Calculated properties

crystal & space group & functional & result \\
\hline
wulfenite (lead(II) molybdate) & I41/a, no. 88 & r²SCAN+U & cell volume (24 atoms) 359.0 Å³; volume per atom 14.96 Å³ \\
CaRuB & P4/nmm, no. 129 & MS-PBEl & cell volume 130.1 Å³; number of formula units Z 2; volume per atom 21.69 Å³ \\
TiSi4O10 & I-4, no. 82 & HSE06 & cell volume (60 atoms) 1024 Å³ \\
FeCo2Ir2ZnGa2 & P4mm, no. 99 & MACE-MPA-0 (machine-learned potential) & cell volume (8 atoms) 103.9 Å³ \\
Ti3GaO & Cmcm, no. 63 & r2SCAN & cell volume (Z = 4) 268.4 Å³ \\
hexagonal diamond elemental tin & P63/mmc, no. 194 & r2SCAN & cell volume (4 atoms) 140.6 Å³ \\
Ag2CuMnO4 & C2/m, no. 12 & PBE & cell volume (16 atoms) 200.2 Å³; volume per atom 12.51 Å³ \\
CsZn4Bi3 & P4/mmm, no. 123 & PBEsol & cell volume (8 atoms) 230.0 Å³ \\
TiV2RuO6 & R3 & r2SCAN & cell volume (hexagonal axes) 307.5 Å³; number of atoms in the cell 30; volume per atom 10.25 Å³ \\
LuZrN2 & R-3m, no. 166 & PBEsol & cell volume (hexagonal axes, Z = 3) 147.3 Å³ \\
GaBSb2 & R3m, no. 160 & PET-OMat-S (machine-learned potential) & cell volume (hexagonal axes) 286.6 Å³; number of formula units Z 3; volume per atom 23.88 Å³ \\
YP2O6F & I212121, no. 24 & r2SCAN & cell volume 582.0 Å³; number of formula units Z 4; volume per atom 14.55 Å³ \\